According to r2SCAN, In3Ca2Ge2 (Cmmm) has a convex hull distance ΔE_hull of 81 meV atom⁻¹, an E_coh of 3.16 eV/atom, an electronic DOS g(E_F) of 0.39 per eV per atom, an unenhanced Sommerfeld coefficient γ of 6.44 mJ/(mol K²) and a density ρ of 5.34 g cm⁻³.
At the r2SCAN level, SrRhIrSn2 (P4/nmm) shows a convex hull distance ΔE_hull of 30 meV atom⁻¹, an E_coh of 4.76 eV/atom, an electronic DOS g(E_F) of 0.47 per eV per atom, an unenhanced Sommerfeld coefficient γ of 5.50 mJ/(mol K²), a density ρ of 9.31 g cm⁻³ and a heat of formation with spin-orbit effects included of -0.575 eV/atom.